Pd4SnGe (Pnma) was studied in r²SCAN, where its distance to the convex hull equals 11 meV/atom, its energy of cohesion equals 4.45 eV/atom, its N(EF) equals 0.20 per eV per atom, its unrenormalised electronic heat capacity coefficient equals 2.76 mJ/(mol K²), its ρ_calc equals 10.59 g/cm3 and its DFT+SOC formation energy equals -0.523 eV/atom.